DFT results

Compound & Symmetry & Method & Result \\
\hline
AlSb & F-43m & PET-MAD-S 1.6 (machine-learned potential) & unit cell volume 236.5 Å³; number of formula units Z 4 \\
Pd3Pt3Si2Ge & Pm & PET-OMat-S (machine-learned potential) & unit cell volume 135.0 Å³; number of atoms in the cell 9 \\
tetragonal InNbPt₂ & P4/mmm & TPSS & conventional cell volume 68.11 Å³; number of formula units Z 1 \\
tetragonal Nd₂BiO₂ & I4/mmm & DFT (r2SCAN) & cell volume 225.7 Å³; number of formula units Z 2 \\
rhombohedral LaAlO3 & R-3c & DFT (r2SCAN) & volume of the conventional unit cell (hexagonal axes, 30 atoms) 326.7 Å³ \\
monoclinic Ca₄PAsI₂ & P2/m & hybrid DFT (HSE06) & volume of the unit cell 244.8 Å³; number of atoms in the cell 8 \\
tetragonal Cd₂SnGeAs₄ & I4̄ & DFT (r2SCAN) & volume of the conventional unit cell 429.0 Å³; number of atoms in the cell 16; volume per atom 26.81 Å³ \\
trigonal ordered InP₀.₅Sb₀.₅ & P3m1 & PET-OMAD-S (machine-learned potential) & conventional cell volume 119.1 Å³; number of atoms in the cell 4 \\
orthorhombic Co₆Zn₃Si₂Ge & Cmmm & HSE12 & volume of the conventional unit cell (Z = 2) 261.7 Å³ \\
tetragonal CdTaNi₂ & P4/mmm & r²SCAN+rVV10 & unit cell volume 58.73 Å³; number of atoms in the cell 4 \\
Sr4MnO5 & I4/m & r²SCAN+U & volume of the unit cell (20 atoms) 317.8 Å³ \\
orthorhombic Na₄Li₂WNiAs₄ & I222 & r²SCAN+rVV10 & cell volume V 464.2 Å³; number of atoms in the cell 24; volume per atom 19.34 Å³ \\